DFT results

[r2SCAN+rVV10] AgAl2CuTe4 in #121: Te c-axis RMS displacement at 298 K = 0.108 angstrom, √⟨u_⊥c²⟩ of Te at 298 K = 0.113 angstrom
[r2SCAN+rVV10] As3GeSi2 in #12: r.m.s. amplitude of vibration of arsenic parallel to the a axis at 298 K = 0.117 angstrom, root mean square displacement (RMSD) of As along the crystallographic b axis at 298 K = 0.095 angstrom, As c-axis RMS displacement at 298 K = 0.108 angstrom
[r2SCAN meta-GGA] Y6RhO12 in R-3: Y c-axis RMS displacement at 298 K = 0.067 angstrom, √⟨u_⊥c²⟩ of Y at 298 K = 0.068 angstrom, Rh c-axis RMS displacement at 298 K = 0.056 angstrom, √⟨u_⊥c²⟩ of Rh at 298 K = 0.056 angstrom, O c-axis RMS displacement at 298 K = 0.078 angstrom, √⟨u_⊥c²⟩ of O at 298 K = 0.082 angstrom
[r2SCAN meta-GGA] B2CaO6Ti in #148: Ca c-axis RMS displacement at 298 K = 0.081 angstrom, √⟨u_⊥c²⟩ of Ca at 298 K = 0.088 angstrom, Ti c-axis RMS displacement at 298 K = 0.074 angstrom, √⟨u_⊥c²⟩ of Ti at 298 K = 0.063 angstrom, B c-axis RMS displacement at 298 K = 0.080 angstrom, √⟨u_⊥c²⟩ of B at 298 K = 0.069 angstrom
[r2SCAN meta-GGA] AuCsF4 in #71: r.m.s. amplitude of vibration of cesium parallel to the a axis at 298 K = 0.162 angstrom, root mean square displacement (RMSD) of Cs along the crystallographic b axis at 298 K = 0.164 angstrom, Cs c-axis RMS displacement at 298 K = 0.133 angstrom, r.m.s. amplitude of vibration of gold parallel to the a axis at 298 K = 0.138 angstrom, root mean square displacement (RMSD) of Au along the crystallographic b axis at 298 K = 0.149 angstrom, Au c-axis RMS displacement at 298 K = 0.117 angstrom
[r2SCAN meta-GGA] CN2OSr2 in #166: Sr c-axis RMS displacement at 298 K = 0.094 angstrom, √⟨u_⊥c²⟩ of Sr at 298 K = 0.095 angstrom, C c-axis RMS displacement at 298 K = 0.086 angstrom, √⟨u_⊥c²⟩ of C at 298 K = 0.098 angstrom, O c-axis RMS displacement at 298 K = 0.098 angstrom, √⟨u_⊥c²⟩ of O at 298 K = 0.105 angstrom
[r2SCAN+rVV10] orthorhombic PdSe2 in Pbca: r.m.s. amplitude of vibration of palladium parallel to the a axis at 298 K = 0.079 angstrom, root mean square displacement (RMSD) of Pd along the crystallographic b axis at 298 K = 0.079 angstrom, Pd c-axis RMS displacement at 298 K = 0.167 angstrom, r.m.s. amplitude of vibration of selenium parallel to the a axis at 298 K = 0.090 angstrom, root mean square displacement (RMSD) of Se along the crystallographic b axis at 298 K = 0.087 angstrom, Se c-axis RMS displacement at 298 K = 0.137 angstrom
[r2SCAN+U] SrMgNi(PO4)2 in P-1: r.m.s. amplitude of vibration of oxygen parallel to the a axis at 298 K = 0.087 angstrom, root mean square displacement (RMSD) of O along the crystallographic b axis at 298 K = 0.098 angstrom, O c-axis RMS displacement at 298 K = 0.093 angstrom